Simulation summary

Task: estimate the r2SCAN result for HfZrTiPd4As4 (Pm).
Answer: Hf 5d projected DOS at the Fermi level (states/eV per Hf atom) 0.21, Zr 4d projected DOS at the Fermi level (states/eV per Zr atom) 0.25, Ti 3d projected DOS at the Fermi level (states/eV per Ti atom) 0.33, Pd 4d projected DOS at the Fermi level (states/eV per Pd atom) 0.070, As 4s projected DOS at the Fermi level (states/eV per As atom) 0.004 and As 4p projected DOS at the Fermi level (states/eV per As atom) 0.059

Q: What does r2SCAN give for KHoP4O12 (C2/c) (remark: 4f levels left out)?
A: The energy above the hull (EAH) is 0.0 meV atom⁻¹ and the mass density is 3.71 g/cm3.

Q: What does MS0 give for Ti4WCo3 (P4/mmm)?
A: The atomic volume is 14 Å³/atom.

Q: What does r2SCAN+rVV10 give for a CoAl (110) (Pm-3m)/Cr3C2 (001) (Pnma) stack?
A: The ideal work of separation (W_sep) is 4.27 J/m², the closest atomic contact across the interface is 2.04 Å and the contact potential difference Φ(film) − Φ(substrate) is 0.232 eV.